When scheelite-type lutetium(III) phosphate is calculated with r²SCAN shifted to the HSE06 gap, the onset of direct absorption at 1 per μm is 8.00 eV, the calculated onset above band gap is 0.14 eV, the onset of direct absorption at 10 per μm is 8.14 eV, the direct absorption at 589 nm is 0.00 per μm and the efficiency of an ideal solar cell 0.5 μm thick by direct absorption is 0.0 %.

We ran r²SCAN shifted to the HSE06 gap on Sr₃CdTa₂O₉ (No. 5) and found that its onset of direct absorption at 1 per μm is 5.48 eV, its calculated onset above band gap is 0.21 eV, its onset of direct absorption at 10 per μm is 5.80 eV, its direct absorption at 589 nm is 0.00 per μm and its efficiency of an ideal solar cell 0.5 μm thick by direct absorption is 0.0 %.

When Rb₂Hg₃Br₈ (No. 12) is calculated with r²SCAN+rVV10 shifted to the HSE06 gap, the onset of direct absorption at 1 per μm is 3.71 eV, the calculated onset above band gap is 0.23 eV, the onset of direct absorption at 10 per μm is 4.03 eV, the direct absorption at 589 nm is 0.00 per μm and the efficiency of an ideal solar cell 0.5 μm thick by direct absorption is 0.5 %.

We ran r²SCAN+rVV10 shifted to the HSE06 gap on FrBCl₄ (No. 31) and found that its onset of direct absorption at 1 per μm is 7.25 eV, its calculated onset above band gap is 0.46 eV, its onset of direct absorption at 10 per μm is 7.82 eV, its direct absorption at 589 nm is 0.00 per μm and its efficiency of an ideal solar cell 0.5 μm thick by direct absorption is 0.0 %.

When SrAg₂F₈ (No. 82) is calculated with r²SCAN shifted to the HSE06 gap, the onset of direct absorption at 1 per μm is 3.84 eV, the calculated onset above band gap is 0.02 eV, the onset of direct absorption at 10 per μm is 3.96 eV, the direct absorption at 589 nm is 0.00 per μm and the efficiency of an ideal solar cell 0.5 μm thick by direct absorption is 0.2 %.